First-principles data

Formula  Symmetry  Case  Theory  Remark  Result  measured
Y3CrS6  Pnnm  -  r2SCAN meta-GGA  -  other spins edge below the valence band top 0.03 eV; other spins edge above the conduction band bottom 0.34 eV  -
(100) YTiSi surface  P4/nmm  top layer YTiSi, then YTiSi  r2SCAN meta-GGA  -  moment within spheres of topmost atoms (Ti) 0.88 μB  -
Ca4Hf4O11  Pm  at 600 K  r2SCAN meta-GGA  -  frequency below which heat is carried (50%) 56 cm-1; frequency below which heat is carried (90%) 295 cm-1  -
orthorhombic VPO4  Cmcm  -  r²SCAN+U  -  rms displacement along one axis at 298 K (V) 0.063 Å; rms displacement along one axis at 298 K (P) 0.059 Å; rms displacement along one axis at 298 K (O) 0.076 Å  -
Be(NH3)2F2  P2_1/c  -  r²SCAN+rVV10  -  bulk over shear modulus 2.55; longitudinal sound speed 4.90 km/s; transverse sound speed 2.49 km/s; mean sound speed 2.79 km/s; Debye temperature 426 K; minimum lattice thermal conductivity 1.4 W/(m K)  -
AgMgGaF6  P-31c  at 300 K  r2SCAN meta-GGA  -  lattice thermal conductivity 1.9 W/(m K); isotopically pure lattice thermal conductivity 1.9 W/(m K); lattice thermal conductivity in 100 nm grains 1.7 W/(m K); lattice thermal diffusivity 0.75 mm²/s; isochoric heat capacity 2.59 MJ/(m³ K); heat capacity weighted anharmonic linewidth percent of frequency 3.4  -
Mg2Pb3S5  R-3m  +2% uniaxial strain along [1-100]  HSE06 hybrid DFT  -  computed band gap 0.80 eV  -
Cu2HgGeSe2S2  C2  Pm-for-Hg substitution, in the growth that favours it most  r²SCAN with HSE06 band edges  -  formation energy with Fermi level at valence band top (charge +1) 0.83 eV; formation energy with Fermi level at valence band top (charge 0) 1.58 eV  -
Nb3Ru4Ga  R-3m  neutral Nb vacancy defect (14-fold site), 32-atom cell  r2SCAN meta-GGA  -  density of states within about 0.4 eV of the Fermi level 0.555 states/eV per atom  -
Mg2AgAu5  I4/mmm  -  r2SCAN meta-GGA  -  plasma frequency 7.47 eV; rms Fermi velocity 11.5 ×10⁵ m/s; resistivity times mean free path 10.6 ×10⁻¹⁶ Ω m²; lowest plasma frequency 7.45 eV; highest plasma frequency 7.50 eV; resistivity times mean free path along best axis 10.6 ×10⁻¹⁶ Ω m²  -
GaGeTe  R-3m  I-for-Te substitution  r²SCAN+rVV10 with HSE06 band edges  -  transition level above valence band (+1/-1) 0.73 eV; transition level below conduction band (+1/-1) 0.16 eV  -
Y2Si2O7  Fd-3m  -  HSE06 hybrid DFT  -  computed least direct gap 6.85 eV; density 5.21 g/cm³; energy above competing phases 170 meV/atom  Y2Si2O7 (phase not stated): density = 4.06 g/cm³
La7Ni3  P6_3mc  -  r2SCAN meta-GGA  -  interband ε2 (3 eV) 11; interband ε2 (5 eV) 5.1  -
ordered LaPd2Ga1.5Al0.5  P-4m2  -  r2SCAN meta-GGA  -  interband ε2 (0.5 eV) 99; interband ε2 (0.75 eV) 52; interband ε2 (1 eV) 35; interband ε2 (1.25 eV) 23; interband ε2 (1.5 eV) 17; interband ε2 (2 eV) 13  -
Na2ThP2  P-3m1  +1.5% uniaxial strain along [0001]  DFT (PBEsol)  -  lowest optical phonon at the zone centre (negative if imaginary) 122.8 cm⁻¹; mean electronic relative permittivity 9.747; long-wavelength refractive index (mean over directions) 3.122  -
CsCl-type SmCd  Pm-3m  -  r2SCAN meta-GGA  -  plasma frequency 3.94 eV; rms Fermi velocity 4.16 ×10⁵ m/s; resistivity times mean free path 14.6 ×10⁻¹⁶ Ω m²; spin polarisation of current -24 %  -
Zr3Ir2AuZn3  P-62m  -  r2SCAN meta-GGA  -  quadrupole coupling size (Zn) 9.81 MHz; highest NQR line (Zn) 2.78 MHz  -
Sr2In17  R-3m  -  r2SCAN meta-GGA  -  mean interband ε2 from 800 to 2500 nm 86  -
(20-1) Cu5Ge2Se7 surface  C2  -  r2SCAN meta-GGA  -  work function 5.22 eV  -
Al0.4286O0.4286N0.1429 glass  -  F-for-O substitution, mean over sites  r2SCAN meta-GGA  the same calculation in HSE06 failed its lab check in oxides; a learned potential made the glass  transition level above valence band (+1/0) 3.59 eV; transition level above valence band (0/-1) 2.82 eV; transition level above valence band (+1/-1) 3.21 eV  -
Zr5Tl2C3  R-3m  -  r2SCAN meta-GGA  -  bulk modulus 137 GPa  -
C16H8Te3  P2_12_12_1  -  rVV10  -  computed band gap 1.69 eV  -
SrAu2P4  Fddd  n-type carriers  r²SCAN + SOC  The undoped crystal's own electrons and holes change the coefficient by 10 μV/K or more up to 10¹⁸ per cm³ at 300 K, up to 10²⁰ at 600 K and up to 10²⁰ at 900 K, and the second set's often at heavier doping and lower temperature too. Those values, of which some even have their sign reversed, hang on the gap, and on giving electrons and holes the same relaxation time. r2SCAN usually makes a gap too narrow. HSE06 gives these bands a gap of 0.45 eV  Seebeck coefficient at 600 K (doping 1e+18 per cm³) 59 μV/K; Seebeck coefficient at 600 K (doping 1e+19 per cm³) -70 μV/K; Seebeck coefficient at 600 K (doping 1e+20 per cm³) -218 μV/K; Seebeck coefficient at 600 K (doping 1e+21 per cm³) -83 μV/K  -
CaY2O4  Cmcm  interstitial Ca  HSE06 hybrid DFT  further charges may be stable  transition level above valence band (+2/+1) 4.64 eV; transition level below conduction band (+2/+1) 0.08 eV  -